DFT results

When triclinic Na2TlVCl6 [P1] is calculated with r2SCAN+U+rVV10, the E above hull is 50 meV per atom, the density is 3.36 g cm⁻³ and the E_form (SOC) is -1.618 eV/atom.

When the (112) surface of Ag2HgGeTe4 [I-4] (ending in 3 Te over Ag2HgGe, from the bulk band edges) is calculated with r2SCAN+rVV10, the conduction band minimum below the vacuum level is 5.13 eV.

When monoclinic BaAuSe3 [P2_1/m] is calculated with HSE06 + spin-orbit coupling, the S (undoped, highest-σ direction, 300 K) is -3 uV/K, the S (undoped, highest-σ direction, 600 K) is -1 uV/K, the S (undoped, highest-σ direction, 900 K) is -1 uV/K, the intrinsic S at T = 300 K along the principal axis with the second-largest σ is 9 uV/K, the intrinsic S at T = 600 K along the principal axis with the second-largest σ is 17 uV/K and the intrinsic S at T = 900 K along the principal axis with the second-largest σ is 16 uV/K.

We ran DFT-r2SCAN on tetragonal La2YFeSn [P4/mmm] and found that its largest sphere-integrated spin magnetisation is 0.15 Bohr magnetons.

We ran DFT-r2SCAN on orthorhombic Gd2RhAu [Amm2] and found that its magnitude of the spin contribution to the gadolinium magnetic moment in the presence of SOC is 7.09 Bohr magnetons, its magnitude of the spin contribution to the rhodium magnetic moment in the presence of SOC is 0.17 Bohr magnetons and its net spin moment with SOC is 14.69 μB per formula unit.

When gamma-Ag2WO4 [Fd-3m] is calculated with r2SCAN, corrected for spin-orbit coupling, the enthalpy of formation is -1.38 eV/atom. As measured, Ag2WO4 (phase not stated) has a formation enthalpy of -965.71 kJ/mol.

We ran r2SCAN with HSE06 band edges on erbium on the copper site in Cu₃PS₄ [#31] (site 2a at 0 0.15 0) and found that its number of unpaired spins in the +2 charge state (4f electrons not counted) is 0.00, its number of unpaired spins in the +1 charge state (4f electrons not counted) is 1, its number of unpaired spins in the 0 charge state (4f electrons not counted) is 0.00 and its number of unpaired spins in the -2 charge state (4f electrons not counted) is 0.00.

We ran DFT-r2SCAN on monoclinic KAlP2S7 [C2] and found that its E above hull is 0.0 meV per atom, its cohesive energy is 3.65 eV/atom and its density is 2.21 g cm⁻³.

We ran r2SCAN+rVV10 on rhombohedral Rb2KEuCl6 [R-3m] and found that its conduction-band effective mass parallel to the ab plane is 20 m_0 and its electron effective mass me* along the c direction is 16 m_0.

When Ta2Co2AlSb [I-42d] is calculated with DFT-HSE06, the calculated energy band gap is 1.37 eV.

When the complex formed by N at the O position and Al at the Sn position (N(O)–Al(Sn)) in cassiterite (tin(IV) oxide) is calculated with PBE0 (remark: Al_Sn–N_O(+3) has rearranged away from the named sites), the transition level (+3/+4) above Ev is 1.62 eV and the transition level (−1/+3) above Ev is 2.15 eV.

We ran r2SCAN+rVV10 on the (1-11) surface of AgP15 [P-1] (ending in 3 P over 3 P and 3 P, from the bulk band edges) and found that its surface ionization energy is 5.34 eV.